When Ba2Sn3S8 [C2/m] (at 300 K) is calculated with r2SCAN+rVV10, the lattice thermal conductivity is 2.3 W/(m K), the isotopically pure lattice thermal conductivity is 2.3 W/(m K), the lattice thermal conductivity in 100 nm grains is 1.5 W/(m K), the lattice thermal diffusivity is 1.6 mm²/s, the isochoric heat capacity is 1.40 MJ/(m³ K) and the heat capacity weighted anharmonic linewidth percent of frequency is 3.0.
We ran r2SCAN on the Ag-Zn compound Ag3Zn5 [Cmmm] and found that its resistivity times mean free path along worst axis is 10.4 ×10⁻¹⁶ Ω m².